DFT results

r²SCAN+rVV10 predicts that Au2BiTe [R-3m] has a volume per atom of 24.4 A^3/atom.
r²SCAN predicts that TiTaO4 [P21/c] has a volume per atom of 11.3 A^3/atom.
r²SCAN gives Ag2TeI4 [I4/m] a volume per atom of 37.3 A^3/atom.
r²SCAN predicts that ordered Hf1.5Ti0.5N [Amm2] has a volume per atom of 14.6 A^3/atom.